La2Ru3Ga9 [Cmcm] / DFT-r2SCAN / net magnetic moment 0.00 μB per formula unit
Ga$_2$As$_2$H$_2$ICl [P3m1] / HSEsol / magnetic moment 0.00 μB per formula unit
Cu$_3$Ga [I4/mmm] / DFT-r2SCAN / magnetic moment 0.00 μB/formula unit
Na2ZnMnCl6 [R3] / DFT-HSE06 (remark: another spin order may be lower) / total spin moment per formula unit 5.0 μB